Q: What does r2SCAN give for hexagonal Ni₂ZrGe (P6₃/mmc)?
A: The G-modulus is 85 GPa and the Young's modulus is 221 GPa.

Task: estimate the r2SCAN result for tetragonal Sr₂Pd₄CuSi₃ (P4̄m2) (remark: metallic, and in good metals electrons carry most of the heat).
Answer: ratio of bulk to shear moduli (K/G) 3.37, longitudinal sound velocity 4.66 km s⁻¹, transverse elastic wave velocity vt 2.15 km s⁻¹, Debye sound velocity vD 2.42 km s⁻¹, ΘD 273 K and amorphous limit of the lattice thermal conductivity 0.71 W/mK

Q: What does r2SCAN give for tetragonal Co₂ZnGa₅ (P4₂/m)?
A: The electronic DOS at the Fermi energy is 0.21 per eV per atom.

Q: What does r2SCAN give for cubic FeCo₃Mn₄ (Im3̄m) (remark: doubtful)?
A: The net magnetic moment μ is 1.88 μ_B/atom.

Q: What does PET-OMat-S (machine-learned potential) give for orthorhombic Ta₂NbTiN₄ (Pmm2)?
A: The lowest Γ-point phonon frequency excluding acoustic modes (imaginary reported as negative) is 179.5 cm-1.

Q: What does r²SCAN+rVV10 give for monolayer antimonene on Ag(110)?
A: The unrelaxed work of separation W_sep is 0.913 J/m^2, the interfacial spacing is 2.39 Å, the WF of the contact is 4.19 eV and the change in vacuum level upon adsorption of the 2D material is -0.0679 eV.

Q: What does PBEsol give for a fluorine-for-chlorine substitution (FCl) (site 1 of 2) in monoclinic RbICl₆ (C2/m) (on 1 of 24 sublattice sites)?
A: The substitutional energy is -1.59 eV.

Q: What does HSEsol give for the (010) surface of SrTa2O6 (C2/m) (7.7 Å film)?
A: The valence band maximum below the vacuum level is 7.47 eV.

Task: estimate the r2SCAN result for tetragonal Gd₂IrPb (P4/mmm).
Answer: Drude plasma energy ħΩ_p 4.04 eV, √⟨v_F²⟩ 5.87 ×10⁵ m/s, ρ0 × λ 19.6 ×10⁻¹⁶ Ω m², smallest intraband plasma frequency 1.77 eV, largest intraband plasma frequency 4.79 eV and resistivity–mean free path product along the best axis 14.5 ×10⁻¹⁶ Ω m²

Q: What does r²SCAN+U+rVV10 give for Cs2KMoBr6 (Fm-3m)?
A: The electric field gradient Vzz at Cs is 0.00 ×10²¹ V/m², the electric field gradient Vzz at K is 0.00 ×10²¹ V/m², the electric field gradient Vzz at Mo is 0.00 ×10²¹ V/m², the electric field gradient Vzz at Br is 21.9 ×10²¹ V/m², the EFG asymmetry parameter η at the Br site is 0.00 and the magnitude of CQ(Br) is 163 MHz.

Q: What does r2SCAN give for PtS (P42/mmc)?
A: The (s11 + s12) at T = 0 K is 5.86 1/TPa, the elastic compliance S13 at 0 K is -2.29 1/TPa and the elastic compliance S33 at 0 K is 4.93 1/TPa.

Task: estimate the r2SCAN result for orthorhombic NiPt₆Al₂ (Fmmm).
Answer: N(EF) including spin-orbit coupling 0.58 per eV per atom and E_coh (SOC) 5.37 eV atom⁻¹

Task: estimate the r²SCAN+U result for triclinic ZnNi₇Fe₁₆O₃₂ (P1).
Answer: average Bader charge of Zn 1.34 e, average Bader charge of Ni 1.32 e, average Bader charge of Fe 1.88 e and average Bader charge of O -1.27 e

Q: What does r2SCAN give for orthorhombic Ca₂Ag (Pnma)?
A: The mean atomic volume is 33.2 Å³/atom.

Task: estimate the r2SCAN result for rhombohedral RbPt₄O₈ (R3̄m).
Answer: resistivity × MFP, worst axis 602 ×10⁻¹⁶ Ω m² and current spin polarisation P 100 %

Q: What does r²SCAN+U+rVV10 give for monoclinic Na₂NiCl₅ (P2₁/m)?
A: The mean local plus induced spin moment per Ni atom is 1 μ_B.

Q: What does r2SCAN give for tetragonal La₃YCu₂O₈ (P4mm) (remark: has imaginary modes; without LO-TO splitting)?
A: The ω_max(Γ) is 534 cm-1.

Task: estimate the r²SCAN+rVV10 result for rhombohedral GaZrS₃Br (R3̄).
Answer: heat of formation -1.25 eV atom⁻¹

Q: What does r²SCAN+U give for CaFe2NpO6 (P1)?
A: The hull distance is 118 meV atom⁻¹, the ρ_calc is 6.32 g/cm^3 and the formation energy E_f calculated with spin–orbit coupling (SOC) is -2.580 eV atom⁻¹.

Task: estimate the PBEsol result for tetragonal CdTiN₂ (I4̄2d) (lattice fixed to that of ZnTiN₂).
Answer: Hill-averaged shear modulus GH 23.17 GPa, Young's modulus (Voigt–Reuss–Hill average) 67.63 GPa, C11 296.6 GPa, C12 266.1 GPa and C13 266.9 GPa

Task: estimate the r²SCAN+U result for MnVO4 (C2/m).
Answer: electron DOS effective mass 2.2 mₑ, NC (300 K) 8.3e+19 per cm³, splitting between the lowest CB and the next like-spin CB 0.07 eV, hole effective mass mh* 6.7 mₑ, hole DOS effective mass 13 mₑ and NV (300 K) 1.2e+21 per cm³

Q: What does r2SCAN give for ScCuGa (P63/mmc)?
A: The average Bader charge of Sc is 1.56 e, the average Bader charge of Cu is -0.84 e and the average Bader charge of Ga is -0.72 e.

Task: estimate the PBEsol result for SrAuCuGe2 (I-4m2).
Answer: room-temperature resistivity 17.2 μΩ·cm

Q: What does HSE06+SOC give for n-type conduction in orthorhombic SrCaZnSbP (Cmc2₁)?
A: The Seebeck coefficient S at T = 900 K and doping concentration 1e+18 cm⁻³ is -21 uV/K, the Seebeck coefficient S at T = 900 K and doping concentration 1e+19 cm⁻³ is -376 uV/K, the Seebeck coefficient S at T = 900 K and doping concentration 1e+20 cm⁻³ is -211 uV/K and the Seebeck coefficient S at T = 900 K and doping concentration 1e+21 cm⁻³ is -60 uV/K.